DFT results

1. ZnNi<sub>2</sub>IrO<sub>6</sub> in R3, no. 146: r²SCAN+U magnetic moment at the Zn site -0.03 μB, magnetic moment at the Ir site -0.98 μB
2. Ti<sub>6</sub>Co<sub>5</sub>Cu in Immm, no. 71: DFT-r2SCAN magnetic moment at the Cu site -0.09 μB
3. VFe<sub>6</sub>Co in P4/mmm, no. 123: DFT-r2SCAN magnetic moment at the V site -1.73 μB, magnetic moment at the Co site 1.98 μB
4. C14H16N6NiO4S2 in P-1: r²SCAN+rVV10 magnetic moment at the Ni site 1.65 μB
5. Sc<sub>2</sub>ZrCo<sub>3</sub> in P-3m1, no. 164: DFT-r2SCAN magnetic moment at the Zr site -0.33 μB
6. Sc<sub>4</sub>CoAg<sub>3</sub> in P4/mmm, no. 123: DFT-r2SCAN magnetic moment at the Co site 1.48 μB
7. HgCrCl<sub>3</sub> in R-3, no. 148: r²SCAN+U+rVV10 magnetic moment at the Cr site 2.77 μB
8. monoclinic Br2 H2 U1 in C2/m: r²SCAN+rVV10 magnetic moment at the U site 1.62 μB, magnetic moment at the Br site -0.03 μB